Task: estimate the DFT (LDA) result for MnFe$_{2}$Ni$_{3}$ (P2/m) (remark: another spin order may be lower).
Answer: net magnetic moment 9.67 μB/formula unit